crystal & space group & method & result \\
\hline
Zr4YN2 & #166 & r²SCAN & net magnetic moment 0.00 μB/formula unit \\
ZrSi & #225 & r²SCAN & total magnetic moment per formula unit 0.00 μB \\
CaLi2NaF5 & #123 & r²SCAN & total magnetic moment per formula unit 0.00 μB \\
RePb2NaO6 & #205 & r²SCAN & net magnetisation 0.00 μB per formula unit \\
IrVO5 & C2/c & r²SCANh & magnetic moment per formula unit 0.00 μB \\
SnNb10Ta2C4P7 & #187 & r²SCAN & net moment per formula unit 0.00 μB \\
CuRu2Mo & #225 & r²SCAN & magnetic moment 0.00 μB per formula unit \\
GeSiSe4 & #53 & r²SCAN+rVV10 & total magnetic moment 0.00 μB per formula unit \\